Computed values

C15 ZrW<sub>2</sub> by r2SCAN → total spin moment 0.00 μB/formula unit